Simulation summary

Compound	Space group	Method	Remark	Result
Cu4UO5	I4/m	SevenNet-0+D3(BJ) (machine-learned potential)	-	unit cell volume 231.2 Å³; number of atoms in the cell 20
Ta5Co	P4/mmm	r2SCAN	-	unit cell volume 100.2 Å³; number of formula units Z 1
hexagonal NiTe	-	r2SCAN	-	unit cell volume 73.00 Å³; number of formula units Z 2
rock-salt BaO	Fm-3m	r2SCAN	-	unit cell volume 170.4 Å³; number of atoms in the cell 8
A15 V3Au	-	PBEsol	-	cell volume V 111.1 Å³; number of atoms in the cell 8
InAlSe2	I4/mcm	r2SCAN+rVV10	-	unit-cell volume 405.4 Å³; number of formula units Z 4; volume per atom 25.34 Å³
Nb2TiGeC4	P3m1	r2SCAN	-	unit cell volume (Z = 1) 107.0 Å³
Cs2IrCl4IBr	I4mm	PBEsol	-	unit cell volume (Z = 2) 556.9 Å³
SiAsS	P-1	r2SCAN+D4	-	conventional cell volume 140.4 Å³; number of atoms in the cell 6; volume per atom 23.40 Å³
La4AuGa	P4/mmm	r2SCAN	-	unit cell volume 177.5 Å³; number of formula units Z 1
Tl2SnPbTe3	Cm	LC-ωPBE+SOC	doubtful: it relaxed to a cell whose proportions differ from the given one's by over 8%	unit-cell volume 497.0 Å³; number of formula units Z 2
TiCu3	Pm-3m	r2SCAN	-	cell volume (Z = 1) 52.35 Å³; volume per atom 13.09 Å³